We ran PBEsol on the (110) facet of MnCo4Pd [No. 10] (6.6 Å film) and found that its density of states N(E) averaged over approximately EF ± 0.2 eV is 1.029 states/eV per atom, its spin polarization near EF is -66.36 % and its max. atomic spin moment ms is 3.716 μB. We ran LDA on TiTa3Si2 [No. 42] (+1.5% biaxial strain in the (001) plane) and found that its density of states N(E) averaged over approximately EF ± 0.2 eV is 0.639 states/eV per atom. When VHfS4 [No. 187] (on the lattice of WHfS4) is calculated with AM05+SOC, the density of states N(E) averaged over approximately EF ± 0.2 eV is 0.353 states/eV per atom, the max. atomic spin moment ms is 0.779 μB and the largest orbital moment magnitude on any atom is 0.005 μB. When Ba2AuCu [No. 38] is calculated with PBEsol, the density of states N(E) averaged over approximately EF ± 0.2 eV is 0.724 states/eV per atom, the mean Fermi speed is 4.233 10⁵ m/s, the polycrystalline shear modulus in the Voigt-Reuss-Hill approximation is 12.63 GPa, the E_VRH is 32.72 GPa, the Poisson's ratio (Hill) is 0.296 and the polycrystalline longitudinal sound velocity is 2.479 km s⁻¹. We ran LDA on ordered Ta0.5Nb0.5W0.5Mo0.5 [No. 139] (-1.5% biaxial strain in the (001) plane) and found that its density of states N(E) averaged over approximately EF ± 0.2 eV is 0.603 states/eV per atom, its strain energy Es is 10.79 meV/atom and its average in-plane stress (σxx + σyy)/2 (tensile > 0) is -7.304 GPa. When 1T-TiS2 (+1% uniaxial strain along [11-20]) is calculated with rVV10, the density of states N(E) averaged over approximately EF ± 0.2 eV is 0.143 states/eV per atom, the strain energy Es is 0.719 meV/atom and the uniaxial tensile stress (negative in compression) is 1.231 GPa. We ran LDA on Sc3CoIn2 [P4/mmm] (at 15 GPa) and found that its density of states N(E) averaged over approximately EF ± 0.2 eV is 0.738 states/eV per atom and its spin polarization near EF is -1.01 %. We ran LDA on Zr3Ir2Cu [Cmmm] (-4.5% uniaxial strain along [001]) and found that its density of states N(E) averaged over approximately EF ± 0.2 eV is 0.756 states/eV per atom. We ran r2SCAN on Mg2SnHg2S5 [No. 160] and found that its density of states N(E) averaged over approximately EF ± 0.2 eV is 0.145 states/eV per atom. When Ni2TaAl [P4/mmm] is calculated with mBEEF, the density of states N(E) averaged over approximately EF ± 0.2 eV is 0.630 states/eV per atom and the mean Fermi speed is 4.780 10⁵ m/s. We ran OFR2 on Hf2TaSe6 [R-3] and found that its density of states N(E) averaged over approximately EF ± 0.2 eV is 0.420 states/eV per atom. When La5Te [No. 123] is calculated with PBEsol, the density of states N(E) averaged over approximately EF ± 0.2 eV is 1.384 states/eV per atom, the polycrystalline shear modulus in the Voigt-Reuss-Hill approximation is 16.53 GPa, the E_VRH is 42.81 GPa, the C11 is 63.08 GPa, the C12 is 12.53 GPa and the C13 is 30.64 GPa.